Simulation summary

Cl<sub>5</sub>CsSr<sub>2</sub> (Immm) was studied in r2SCAN+rVV10, where its modulus of rigidity (G) equals 12.8 GPa, its modulus of elasticity equals 33.1 GPa, its Poisson's ratio equals 0.29, its theoretical density equals 3.29 g cm⁻³, its bulk modulus equals 25.8 GPa and its elastic anisotropy index Aᵁ equals 0.42.
The (11-21) surface of YbMg2Bi2 (P-3m1) (ending in Mg over Bi) was studied in r2SCAN+rVV10, where its E<sub>vac</sub> − E<sub>F</sub> equals 4.1 eV.
Within r²SCAN, La<sub>2</sub>MgNi<sub>16</sub> (R3m) is found to have an E<sub>f</sub> of -0.1 eV/atom.
B<sub>2</sub>FeIr<sub>5</sub>Th<sub>2</sub> (P4/mbm) was studied in r²SCAN, where its atomic volume equals 16 A^3/atom.
Within r2SCAN+rVV10, Ce<sub>2</sub>Cs<sub>3</sub>LiTe<sub>6</sub> (C2/m) is found to have a ΔE<sub>hull</sub> of 89 meV per atom, a crystal binding energy relative to isolated atoms of 3.68 eV/atom, a theoretical density of 5.06 g cm⁻³ and a formation energy with SOC of -1.375 eV/atom.
hafnium triselenide (HfSe<sub>3</sub>) (P2<sub>1</sub>/m) (calculated at 600 K) was studied in r2SCAN+rVV10, where its lattice thermal conductivity (k<sub>L</sub>) equals 2.1 W/m-K, its isotopically pure lattice thermal conductivity equals 2.1 W/m-K, its lattice thermal conductivity including grain-boundary scattering (100 nm grains) equals 1.6 W/m-K, its phononic thermal diffusivity equals 1.2 mm²/s, its isochoric heat capacity per unit volume equals 1.73 MJ/(m³ K) and its anharmonic phonon line width in % of frequency (heat-capacity-weighted average) equals 5.0.
Within HSE, alpha-magnesium sulfate is found to have a theoretical bandgap of 7.9 eV.
Br<sub>7</sub>Cs<sub>2</sub>KSn<sub>2</sub> (I4/mmm) was studied in r2SCAN+rVV10, where its density of states effective mass for electrons equals 0.81 mₑ, its N<sub>C</sub> (300 K) equals 1.8e+19 per cm³, its CB1–CB2 separation equals 0.00 eV, its hole effective mass equals 0.17 mₑ, its hole DOS mass m<sub>dh</sub> equals 0.45 mₑ and its 300 K effective density of valence-band states N<sub>V</sub> equals 7.7e+18 per cm³.
Within r2SCAN+rVV10, CuC<sub>5</sub>NH<sub>5</sub>Cl<sub>3</sub> (P-1) is found to have a ΔE<sub>hull</sub> of 156 meV per atom, a crystal binding energy relative to isolated atoms of 4.51 eV/atom and a theoretical density of 2.30 g cm⁻³.
Rb2InBi (Cmcm) (on the lattice of Rb2AuBi) was studied in SG4, where its electronic density of states near the Fermi level (within about 0.2 eV) equals 0.952 states/eV per atom.
Within HSE, Ge<sub>2</sub>NSSr<sub>6</sub> (P2<sub>1</sub>/c) is found to have a magnitude of the largest Ge magnetic moment within atomic spheres of 0.26 μ_B.
Within r2SCAN+rVV10, ClLaSe (Pnma) (calculated at 600 K) is found to have an a-axis phonon thermal conductivity κ<sub>ph</sub> of 1.4 W/m-K, a phonon thermal conductivity along b of 1.3 W/m-K and a lattice thermal conductivity κ<sub>l</sub> in the c direction of 1.2 W/m-K.
Within PBEsol, with the gap widened to HSE06's, β-germanium tetrabromide is found to have a high-frequency dielectric constant with the band gap corrected to the HSE06 value of 3.1 and a static permittivity ε<sub>s</sub> (HSE06-corrected band gap) of 3.8.
C<sub>12</sub>H<sub>14</sub>Cl<sub>4</sub>N<sub>2</sub>Pt (P-1) was studied in r2SCAN+rVV10, where its cohesive energy with SOC equals 4.63 eV/atom.
Within HSE, SiO<sub>2</sub>-MgO-Al<sub>2</sub>O<sub>3</sub> glass (34.6 mol% MgO and 8.1 mol% Al<sub>2</sub>O<sub>3</sub>, balance SiO<sub>2</sub>) (remark: a learned potential made the glass) is found to have a theoretical E<sub>gap</sub> (incl. tail states) of 5.499 eV.
Within HSE06+D3(BJ), ClHNa<sub>2</sub>O (P4mm) is found to have an electron effective mass of 0.44 mₑ.
CdCl<sub>4</sub>Mg (C2/m) was studied in r2SCAN+rVV10, where its atomic volume equals 23 A^3/atom.
Within r²SCAN, AuPtSn<sub>2</sub>Sr (P4/nmm) is found to have an unscreened Drude ħω_p of 5.04 eV, a minimum Drude plasma frequency over polarization directions of 4.17 eV, a ħω of the lowest plasmon of 11.62 eV, a localized surface plasmon resonance quality factor −ε<sub>1</sub>/ε<sub>2</sub> at 633 nm of 0.49, a solar absorptivity of the opaque material of 37 % and a T<sub>lum</sub> (film thickness 10 nm) of 30 %.
SiC2N4 (Pn-3m) (at 4 GPa) was studied in r²SCAN (remark: without LO-TO splitting), where its maximum zone-center phonon frequency (no LO-TO splitting) equals 2533 cm^-1.
C<sub>26</sub>H<sub>22</sub>MnN<sub>12</sub> (P-1) was studied in r2SCAN+rVV10, where its electron occupation of the 3d subshell per manganese atom equals 5.2, its centroid of the occupied Mn 3d PDOS (E<sub>VBM</sub> = 0) equals -2.00 eV, its electron occupation of the 2p subshell per carbon atom equals 2.6, its centroid of the occupied C 2p PDOS (E<sub>VBM</sub> = 0) equals -6.25 eV, its electron occupation of the 2p subshell per nitrogen atom equals 3.2 and its centroid of the occupied N 2p PDOS (E<sub>VBM</sub> = 0) equals -5.51 eV.
Within TASK, a neutral As vacancy defect (site 4 of 4) in Al<sub>2</sub>AsP (R3m) (48-atom host supercell) is found to have a net spin magnetic moment per cell of 1 μ_B and a max. atomic spin moment m<sub>s</sub> of 0.108 μ_B.
NiPt<sub>3</sub>(001) (I4/mmm) (top layer 2 Pt, then NiPt) was studied in r²SCAN, where its E<sub>vac</sub> − E<sub>F</sub> equals 5.6 eV.
Al<sub>12</sub>Fe<sub>7</sub> (P-1) was studied in r²SCAN, where its max. atomic moment equals 2.40 μ_B, its spontaneous magnetization equals 0.00 T, its unsigned degree of spin polarisation at E<sub>F</sub> equals 0.00 % and its energy advantage of parallel spin alignment over the best alternative arrangement equals -6 meV per magnetic atom.
Within r²SCAN, Ni<sub>15</sub>Si<sub>4</sub>V (P4/mmm) is found to have a width of the hyperbolic region of 0.00 eV and a mean imaginary dielectric constant ε₂ due to interband transitions at wavelengths of 800 to 2500 nm of 55.
PrEr3S6 (P21/m) (at 600 K) was studied in r²SCAN, where its single-grain lattice thermal conductivity κ<sub>l</sub> (a axis, 100 nm grain) equals 1.1 W/m-K, its intragranular κ<sub>lat</sub> along the b axis (grain size 100 nm) equals 1.9 W/m-K and its κ<sub>L</sub> along c in a single 100 nm grain equals 1.4 W/m-K.
Within HSE06+SOC, platinum disulfide (PtS<sub>2</sub>) (R-3m) is found to have an undoped electrical conductivity over relaxation time along the a axis at 900 K of 0.0025 ×10¹⁸ per Ω m s and an intrinsic σ/τ along c at 900 K of 0.0018 ×10¹⁸ per Ω m s.
KAg2IrCl6 (R-3) was studied in r2SCAN+rVV10 (remark: without LO-TO splitting), where its maximum zone-center phonon frequency (no LO-TO splitting) equals 324 cm^-1.
Within r²SCAN, Ce3RuSn6 (Cmcm) is found to have an unsigned on-site spin magnetic moment (Ce, w/ SOC) of 0.98 μ_B.
Mo3B4 (Immm) was studied in HSE, where its theoretical bandgap equals 0.0 eV.
GaLa<sub>4</sub>Si<sub>3</sub> (Pmm2) was studied in r²SCAN, where its La 5d contribution to N(E<sub>F</sub>) in states per eV per La atom equals 0.66, its La 4f contribution to N(E<sub>F</sub>) in states per eV per La atom equals 0.069, its Ga 4s contribution to N(E<sub>F</sub>) in states per eV per Ga atom equals 0.015, its Ga 4p contribution to N(E<sub>F</sub>) in states per eV per Ga atom equals 0.26 and its Si 3p contribution to N(E<sub>F</sub>) in states per eV per Si atom equals 0.16.
BiO<sub>3</sub>Sb (R-3) was studied in HSE, where its theoretical bandgap equals 3.1 eV.
Cl<sub>2</sub>IIn (C2/m) was studied in G0W0+BSE, where its binding energy of the first direct exciton equals 1.112 eV, its lowest bright exciton energy equals 3.443 eV and its index of refraction at 589 nm (excitons included) equals 1.929.